Computed values

tetragonal Sc1 Sn2 (space group I4_1/amd); r2SCAN; room-temperature resistivity 30.8 μΩ·cm
WMoRhAl5 (space group P4/mmm); PBEsol (remark: without LO-TO splitting); highest optical phonon frequency at Γ 368 cm-1